DFT results

Compound	Symmetry	Case	Theory	Remark	Result
film of YZn(100) on HgCdTe2(100) [zincblende (110)]	-	-	r2SCAN+rVV10	this method failed a lab check: work of separation	interfacial work of separation 2.21 J m⁻²
InAlSn3N4	P3m1	-	r2SCAN+rVV10	-	density 5.12 g/cm^3; decomposition energy (negative if stable) 91 meV/atom; atomization energy per atom 4.32 eV atom⁻¹; total DOS at the Fermi energy 0.19 per eV per atom
V2W3Mo2	C2/m	-	r²SCAN	-	average Bader charge of V 0.66 e; average Bader charge of W -0.25 e; average Bader charge of Mo -0.29 e
Ca2AgSb	Fm-3m	-	PET-MAD-S 1.6 (machine-learned potential)	without LO-TO splitting	highest-frequency Γ mode without LO–TO splitting 172 cm-1
Fe5Rh	C2/m	-	r²SCAN	-	bare plasma frequency ω_pl 5.50 eV; r.m.s. Fermi speed 5.71 ×10⁵ m/s; ρλ 11.5 ×10⁻¹⁶ Ω m²; lowest plasma frequency ω_p 5.20 eV; ω_p,max 5.64 eV; resistivity × MFP along the best axis 9.63 ×10⁻¹⁶ Ω m²
KTlInTaSe4	I222	-	GGA-PBEsol	doubtful	directionally averaged hole effective mass (harmonic mean) 0.844 m0
GdTiO3	Pnma	-	r2SCAN+U	-	O rms displacement from equilibrium along a, ⟨u_a²⟩^(1/2), at 298 K 0.078 Å; square root of the b-axis mean-square displacement of O at 298 K 0.079 Å; u_rms,∥c(O, 298 K) 0.077 Å
VO(PO4)	P4/n	oxygen self-interstitial	r2SCAN+rVV10 with HSE06 band edges	further charges may be stable	transition level (2+/0) above E_v 1.36 eV; transition level (2+/0) below E_c 1.74 eV